Calculated properties

L12 FeNi$_{3}$ (Pm-3m, No. 221) | DFT (r2SCAN) | states at the Fermi level per eV per atom of its element (Fe 3d): 0.31 | states at the Fermi level per eV per atom of its element (Ni 3d): 0.60
ZrTi$_{3}$Fe$_{4}$ (P4/mmm, No. 123) | DFT (r2SCAN) | states at the Fermi level per eV per atom of its element (Zr 4d): 0.38 | states at the Fermi level per eV per atom of its element (Ti 3d): 0.40 | states at the Fermi level per eV per atom of its element (Fe 3d): 0.63
TaVRhPt (Pmmm, No. 47) | DFT (r2SCAN) | states at the Fermi level per eV per atom of its element (Ta 5d): 0.55 | states at the Fermi level per eV per atom of its element (V 3d): 1.00 | states at the Fermi level per eV per atom of its element (Rh 4d): 0.28 | states at the Fermi level per eV per atom of its element (Pt 5d): 0.18
Cu$_{3}$Au$_{3}$Zn$_{2}$ (Immm, No. 71) | DFT (r2SCAN) | states at the Fermi level per eV per atom of its element (Cu 3d): 0.082 | states at the Fermi level per eV per atom of its element (Au 5d): 0.061 | states at the Fermi level per eV per atom of its element (Zn 3d): 0.005
K$_{3}$U$_{3}$VSe$_{8}$ (R-3m, No. 166) | r2SCAN+rVV10 | states at the Fermi level per eV per atom of its element (U 6d): 0.17 | states at the Fermi level per eV per atom of its element (U 5f): 0.81 | states at the Fermi level per eV per atom of its element (V 3d): 0.20 | states at the Fermi level per eV per atom of its element (Se 4p): 0.051
Co$_{8}$RuSe$_{8}$ (Fm-3m, No. 225) | DFT (r2SCAN) | states at the Fermi level per eV per atom of its element (Co 3d): 0.61 | states at the Fermi level per eV per atom of its element (Ru 4d): 0.12 | states at the Fermi level per eV per atom of its element (Se 4p): 0.16
CoPt$_{6}$Zn$_{5}$ (Immm, No. 71) | DFT (r2SCAN) | states at the Fermi level per eV per atom of its element (Co 3d): 0.54 | states at the Fermi level per eV per atom of its element (Pt 5d): 0.21 | states at the Fermi level per eV per atom of its element (Zn 3d): 0.010
Zr$_{2}$FeCo (P4/mmm, No. 123) | DFT (r2SCAN) | states at the Fermi level per eV per atom of its element (Zr 4d): 0.41 | states at the Fermi level per eV per atom of its element (Fe 3d): 0.45 | states at the Fermi level per eV per atom of its element (Co 3d): 0.22
Y$_{3}$Cu$_{2}$Zn$_{9}$ (Immm, No. 71) | DFT (r2SCAN) | states at the Fermi level per eV per atom of its element (Y 4d): 1.24 | states at the Fermi level per eV per atom of its element (Cu 3d): 0.092 | states at the Fermi level per eV per atom of its element (Zn 3d): 0.011
Fe$_{3}$Al$_{2}$B$_{2}$ (P2/m, No. 10) | DFT (r2SCAN) | states at the Fermi level per eV per atom of its element (Fe 3d): 0.62 | states at the Fermi level per eV per atom of its element (Al 3p): 0.13 | states at the Fermi level per eV per atom of its element (B 2p): 0.10
V12FeGa3 (Pmmm) | DFT (r2SCAN) | states at the Fermi level per eV per atom of its element (V 3d): 1.22 | states at the Fermi level per eV per atom of its element (Fe 3d): 0.47 | states at the Fermi level per eV per atom of its element (Ga 4s): 0.019 | states at the Fermi level per eV per atom of its element (Ga 4p): 0.19
Ag$_{3}$NpI$_{2}$Br$_{6}$ (C2/m, No. 12) | r2SCAN+U | states at the Fermi level per eV per atom of its element (Ag 4d): 0.50 | states at the Fermi level per eV per atom of its element (Np 6d): 0.10 | states at the Fermi level per eV per atom of its element (Np 5f): 0.13 | states at the Fermi level per eV per atom of its element (I 5p): 1.16 | states at the Fermi level per eV per atom of its element (Br 4p): 0.24